B-Nb2O5 (C2/c) by r2SCANh -> volume of the conventional unit cell (28 atoms) 335.2 Å³
TeOSe (P21/m) by MACE-MPA-0+D3(BJ) (machine-learned potential) -> volume of the conventional unit cell (Z = 2) 128.9 Å³, volume per atom 21.48 Å³
YSc2InN4 (P2/m) by DFT (PBEsol) -> volume of the conventional unit cell 98.06 Å³, number of atoms in the cell 8
orthorhombic Pd3Hg4 (Immm) by MACE-MPA-0 (machine-learned potential) -> volume of the conventional unit cell 264.1 Å³, number of formula units Z 2
TaNbCo2Si4 (P-4m2) by r2SCAN meta-GGA -> volume of the conventional unit cell (8 atoms) 105.5 Å³
rhombohedral ZnCrF6 (R-3) by HISS -> volume of the conventional unit cell (hexagonal axes) 307.4 Å³, number of atoms in the cell 24
tetragonal ZrNi15Zn4 (P4/mmm) by r2SCAN meta-GGA -> volume of the conventional unit cell 227.8 Å³, number of formula units Z 1, volume per atom 11.39 Å³
monoclinic MgMnAs2O7 (P21/c) by r2SCAN+U -> volume of the conventional unit cell (Z = 4) 538.1 Å³
trigonal CsSnSbBr6 (P312) by r2SCAN meta-GGA -> volume of the conventional unit cell (9 atoms) 393.6 Å³
orthorhombic copper(II) selenate (Pnma) by r2SCAN+U+rVV10 -> volume of the conventional unit cell 290.2 Å³, number of formula units Z 4, volume per atom 12.09 Å³
monoclinic tritin tetroxide (P21/c) by r2SCAN+rVV10 -> volume of the conventional unit cell 226.1 Å³, number of atoms in the cell 14
tetragonal NaLaHf2O6 (P4/mmm) by r2SCAN meta-GGA -> volume of the conventional unit cell 135.2 Å³, number of atoms in the cell 10